First-principles data

Hf5Ti2In5 [C2/m]
functional: DFT-r2SCAN
ΔE_f: -0.2 eV per atom